{"compound": "MoCo", "space_group": "No. 166", "method": "PBEsol", "total spin moment per formula unit [μB]": 0.00}
{"compound": "Heusler Co2FeGe", "space_group": "Fm-3m", "method": "r2SCAN+rVV10", "total spin moment per formula unit [μB]": 6.0}
{"compound": "Ba11Ga9C60", "space_group": "No. 38", "method": "r2SCAN+rVV10", "remark": "the magnetic order is undecided", "magnetic moment per formula unit [μB]": 0.86}
{"compound": "Y3Cu2Ga", "space_group": "Cmcm", "method": "r2SCAN+rVV10", "total magnetic moment [μB per formula unit]": 0.00}
{"compound": "PmTiSbO6", "space_group": "P312", "method": "HSE06", "remark": "4f moments left out", "net magnetic moment [μB/formula unit]": 0.00}
{"compound": "NbBr4Cl", "space_group": "No. 2", "method": "r2SCAN+rVV10", "total spin moment [μB per formula unit]": 0.00}
{"compound": "CoRu6Ga", "space_group": "No. 123", "method": "r2SCAN", "magnetic moment per formula unit [μB]": 0.00}
{"compound": "Ba3CdN", "space_group": "No. 194", "method": "r2SCAN", "magnetic moment per formula unit [μB]": 0.00}